When BaSrInWO6 in C2/c is calculated with HSE06 hybrid DFT, the size of the largest magnetic moment inside any tungsten atomic sphere is 0.41 μB.
When NaDyNiWO6 in P21 is calculated with HSE06 hybrid DFT (remark: 4f moments left out), the size of the largest magnetic moment inside any nickel atomic sphere is 1.72 μB.
We ran HSE06 hybrid DFT on Nb2F13 in P-1 and found that its size of the largest magnetic moment inside any fluorine atomic sphere is 0.61 μB.
When Ba2CuO3 in Immm is calculated with HSE06 hybrid DFT, the size of the largest magnetic moment inside any copper atomic sphere is 0.61 μB.
When Cs2KMn3F12 in C2/c is calculated with HSE06 hybrid DFT, the size of the largest magnetic moment inside any manganese atomic sphere is 3.28 μB.
When Mg3V2Si4O14 in C2/c is calculated with HSE06 hybrid DFT, the size of the largest magnetic moment inside any vanadium atomic sphere is 1.50 μB.
When Rb2PtF8 in C2/m is calculated with HSE06 hybrid DFT, the size of the largest magnetic moment inside any fluorine atomic sphere is 0.48 μB and the size of the largest magnetic moment inside any platinum atomic sphere is 0.44 μB.
We ran HSE06 hybrid DFT on Li3Tl3CrBr8 in C2/m and found that its size of the largest magnetic moment inside any chromium atomic sphere is 3.60 μB.